Computed values

formula & symmetry & theory & magnetic moment [μB/formula unit] \\
\hline
CuMoO3F2 & P21/m & r2SCAN+U & 0.00 \\